{"formula": "BaPt2Zn", "sg": "R-3m", "xc": "DFT-r2SCAN", "energy of formation [eV/atom]": -0.7}
{"formula": "ZrNbAl₂", "sg": "P4/mmm, no. 123", "xc": "DFT-r2SCAN", "energy of formation [eV/atom]": -0.4}